DFT (r2SCAN) run on GaAlP2 in R3m finished: large-polaron binding energy for holes = 16 meV, electron polaron binding energy (Fröhlich model) = 13 meV